Q: What does PBEsol give for MgCd3Te3Se in R3m?
A: The conventional cell volume (hexagonal axes) is 774.5 Å³ and the number of formula units Z is 3.

Task: estimate the PBEsol result for BaLaZn2In2 in P-3m1.
Answer: conventional cell volume (Z = 1) 165.2 Å³